formula, space group, functional, result
ScHfCuZn, No. 129, r²SCAN, volume of the unit cell (8 atoms) 139.8 Å³; volume per atom 17.47 Å³
Ti6TaMoCu4, I4/mmm, PET-OMat-S (machine-learned potential), unit-cell volume (24 atoms) 367.4 Å³
Na15CaIn4O9F11, Pm, r²SCAN, volume of the conventional unit cell 491.6 Å³; number of atoms in the cell 40
YbCdSn, No. 189, SevenNet-0 (machine-learned potential), conventional cell volume (9 atoms) 237.6 Å³; volume per atom 26.40 Å³
Ga3AlN2As2, No. 8, PET-OMat-S (machine-learned potential), conventional cell volume 271.7 Å³; number of atoms in the cell 16
Cr2Rh5Pt, No. 139, PET-OMat-S (machine-learned potential), cell volume (16 atoms) 221.2 Å³
In4BiSb2Se, No. 121, LDA, unit cell volume (16 atoms) 547.2 Å³; volume per atom 34.20 Å³
orthorhombic lithium iron(II) chloride, No. 74, r2SCAN+U, conventional cell volume 560.8 Å³; number of formula units Z 4